Computed values

r2SCAN+D3(BJ) gives TeAsBr (P3m1) a unit cell volume (3 atoms) of 85.96 Å³.